1. InPb2 (I4/mmm, tetragonal): DFT (PBEsol) density of states within about 0.2 eV of the Fermi level 0.502 states/eV per atom
2. Sc3NiZn (Cmcm, orthorhombic): DFT (r2SCAN) mean Bader basin volume (Sc) 14.2 Å³, mean Bader basin volume (Ni) 24.9 Å³, mean Bader basin volume (Zn) 24.1 Å³
3. Mg2Cd3S4Se (Imm2), +0.75% biaxial strain in the (001) plane: BLYP volume 27.2 Å³/atom
4. Zr2N (I41/amd, tetragonal), (1 1 0) face, slab thickness = 7.9 Å: BEEF-vdW density of states within about 0.2 eV of the Fermi level 0.795 states/eV per atom
5. CuRu2(P2O7)2 (P-1, triclinic): DFT (r2SCAN) electrons per atom (filled shells, Cu 3d) 9.7, band centre from the Fermi level (filled shells, Cu 3d) -1.02 eV, electrons per atom (filled shells, Ru 4d) 6.0, band centre from the Fermi level (filled shells, Ru 4d) -3.04 eV, electrons per atom (filled shells, P 3p) 1.0, band centre from the Fermi level (filled shells, P 3p) -7.40 eV
6. NaCuZrS3 (Cmcm, orthorhombic), vacant Na site, in the growth limit that most favours this defect: r2SCAN with HSE06 band edges formation energy with Fermi level in mid gap 0.06 eV
7. Tl2Y2US6 (C2/m, monoclinic): r2SCAN+rVV10 shifted to the HSE06 gap calculated onset above band gap 0.17 eV, onset of direct absorption at 10 per μm 4.33 eV, direct absorption at 589 nm 0.00 per μm, efficiency of an ideal solar cell 0.5 μm thick by direct absorption 4.3 %
8. LiRhSi2O6 (R3, rhombohedral): vdW-DF2 calculated smallest direct gap 2.710 eV
9. La8PtIn2 (C2/m, monoclinic): DFT (r2SCAN) mean Bader basin volume (La) 29.7 Å³, mean Bader basin volume (Pt) 35.1 Å³, mean Bader basin volume (In) 39.8 Å³
10. NF3 (nitrogen(III) fluoride) (P-1, triclinic), (1 0 -2) face: r2SCAN+rVV10 surface energy 0.10 J/m2
11. Lu3Y13O24 (P1, triclinic): DFT (r2SCAN) elastic constant (C45) 9.3 GPa, elastic constant (C46) 0.2 GPa, elastic constant (C56) 0.2 GPa
12. cubic holmium dihydride: DFT (r2SCAN) reflectance (450 nm) 28 %, reflectance (550 nm) 19 %, reflectance (633 nm) 5 %, reflectance (650 nm) 2 %
13. MoPd6Zn (P4/mmm, tetragonal): DFT (r2SCAN) shear modulus 82.2 GPa, Young's modulus 216 GPa, Poisson ratio 0.31, density 11.3 g/cm³, hydrostatic bulk modulus 192 GPa, universal anisotropy index 0.46
14. corderoite (Hg3S2Cl2): r2SCAN+rVV10 net magnetic moment 0.00 μB/atom
15. Li2SiO3 (dilithium metasilicate) (C2/m, monoclinic), (1 0 -1) face: DFT (r2SCAN) surface energy 0.84 J/m2
16. orthorhombic YF3(010)/cubic Li2AgSb(100), lattice match 2: r2SCAN+rVV10 work of separation 0.443 J/m², shortest distance across 1.78 Å, interface dipole -0.387 eV
17. Ga2Al3P5 (I-4m2), at 3 GPa: HISS lowest optical phonon at the zone centre (negative if imaginary) 97.51 cm⁻¹
18. amorphous Zn20Sn20O60 (at.%), C interstitial, averaged over sites: DFT (r2SCAN) (remark: the same calculation in HSE06 failed its lab check; a learned potential made the glass; only 3 of 6 sites gave a value) transition level above valence band (0/-1) 2.25 eV, transition level above valence band (-1/-2) 1.81 eV
19. Sc5Rh6Cu (Immm, orthorhombic): DFT (r2SCAN) nearest neighbours (Sc–Rh) 2.62 Å, nearest neighbours (Rh–Cu) 2.74 Å
20. ScMg3 (P63/mmc, hexagonal): DFT (r2SCAN) permittivity at 633 nm (ε1) -10, permittivity at 633 nm (ε2) 15
21. YScS3 (Pnma): DFT (r2SCAN) nearest neighbours (Sc–S) 2.56 Å, nearest neighbours (Y–S) 2.78 Å
22. K3FeO4 (potassium ferrate(V)) (Pnma, orthorhombic): r2SCAN+U hole mass (along b) 1.2 m_e, hole mass (along c) 6.0 m_e, hole mass (along a) 20 m_e
23. MgHg2S3 (Cmc21), holes: r2SCAN + spin-orbit coupling (remark: The undoped crystal's own electrons and holes change the coefficient by 10 μV/K or more up to 10¹⁸ per cm³ at 900 K, and the second set's often at heavier doping and lower temperature too. Those values hang on the gap, and on giving electrons and holes the same relaxation time. r2SCAN usually makes a gap too narrow. HSE06 gives these bands a gap of 1.74 eV) highest power factor over relaxation time (with a coefficient of at least 100 microvolt per K, 300 K) 10 ×10¹⁰ W/(m K² s)
24. CdMgS2 (Pmn21), +1.2% uniaxial strain along [001]: DFT (PBEsol) lowest optical phonon at the zone centre (negative if imaginary) 49.07 cm⁻¹, mean electronic relative permittivity 5.061, long-wavelength refractive index (mean over directions) 2.250